Simulation summary

r2SCAN+rVV10 gives CdMg₂Se₄Zn [I4̄2m] a density of 4.39 g/cm³, an energy above competing phases of 20 meV/atom and a cohesive energy of 3.29 eV/atom.
DFT (r2SCAN) gives AsKO₃ [P2₁2₁2₁] a density of 3.06 g/cm³, an energy above competing phases of 10 meV/atom and a cohesive energy of 4.11 eV/atom.